Computed values

SevenNet-0 (machine-learned potential) predicts that SrTiO3 (P4mm) has a unit cell volume of 61.79 Å³ and a number of atoms in the cell of 5.

r2SCAN predicts that NiCrO4 (Cmcm) has a unit cell volume of 271.9 Å³ and a number of formula units Z of 4.

rVV10 gives RuMoS4Cl (P4/nmm) a unit cell volume of 333.4 Å³, a number of formula units Z of 2 and a volume per atom of 23.81 Å³.

PBEsol predicts that In2Al5 (C2/m) has a unit cell volume (14 atoms) of 271.8 Å³.

SevenNet-l3i5+D3(BJ) (machine-learned potential) gives ZrS2 (R-3m) a unit cell volume (hexagonal axes, Z = 3) of 201.5 Å³.

PBEsol gives Sn3N4 (P31c) a unit cell volume (Z = 4) of 473.0 Å³.

r2SCAN predicts that KYPt7 (R-3m) has a unit cell volume (hexagonal axes) of 998.5 Å³, a number of formula units Z of 6 and a volume per atom of 18.49 Å³.

r²SCAN+rVV10 predicts that Cs2Mo2O7 (P21/c) has a unit cell volume of 367.6 Å³ and a number of atoms in the cell of 22.

r2SCAN predicts that Ni3As2Se (P63/mmc) has a unit cell volume of 173.8 Å³, a number of atoms in the cell of 12 and a volume per atom of 14.48 Å³.

r²SCAN+rVV10 predicts that Mo2Tc (P-3m1) has a unit cell volume (6 atoms) of 90.72 Å³.

r²SCAN+rVV10 gives LiMnPa2Se6 (R3) a unit cell volume (hexagonal axes) of 783.9 Å³, a number of formula units Z of 3 and a volume per atom of 26.13 Å³.

r²SCAN+D4 predicts that PNHBr5 (Cm) has a unit cell volume (Z = 2) of 494.6 Å³.

PBE+U predicts that Mn3Tl2Te6O18 (P-1) has a unit cell volume (Z = 1) of 479.7 Å³.

rVV10 gives Sn4C9Si3 (P3m1) a unit cell volume of 213.5 Å³ and a number of atoms in the cell of 16.

PET-MAD-S 1.6 (machine-learned potential) gives CsCNSe (Pnma) a unit cell volume (Z = 4) of 451.6 Å³.

PBEsol predicts that ZnInGe (P4/nmm) has a unit cell volume of 119.4 Å³ and a number of atoms in the cell of 6.